orthorhombic BeSiN$_2$; HSE06; HSE06 bulk modulus 240 GPa; modulus of rigidity from HSE06 188 GPa; Young's modulus calculated with HSE06 446 GPa